{"compound": "Sr2YbMoO6", "space_group": "P2_1/c", "method": "r2SCAN+U", "total spin moment [μB/formula unit]": 0.00}
{"compound": "BiSeS", "space_group": "Cmc2_1", "method": "vdW-DF-cx", "net moment [μB/formula unit]": 0.00}
{"compound": "AsClF6", "space_group": "P1", "method": "rev-vdW-DF2", "magnetic moment [μB per formula unit]": 0.00}
{"compound": "Rb2AgF4", "space_group": "Cmce", "method": "DFT (r2SCAN)", "remark": "the magnetic order is undecided", "total moment μ_tot [μB per formula unit]": 1.00}